Simulation summary

Al3Pd2NiSc3 (P-62m); r2SCAN meta-GGA; interband ε2 (0.5 eV): 40; interband ε2 (0.75 eV): 30; interband ε2 (1 eV): 29; interband ε2 (1.25 eV): 25; interband ε2 (1.5 eV): 18; interband ε2 (2 eV): 18
InPd2Mg3 (P4/mmm); r2SCAN meta-GGA; permittivity at 633 nm (ε1): -22; permittivity at 633 nm (ε2): 16